Simulation summary

Task: estimate the DFT (PBEsol) result for LuAl$_3$O$_6$ (R3, rhombohedral).
Answer: cell volume per atom 9.5 A^3/atom

Task: estimate the r2SCAN meta-GGA result for V substituting for Cr in CrMnAl (I4mm) (1 in 9).
Answer: lattice constant a 2.855 Å, lattice parameter c 8.736 Å, mean dopant–neighbour distance over the 13 closest atoms 2.619 Å and per-atom volume change ΔV/V$_0$ 0.775 %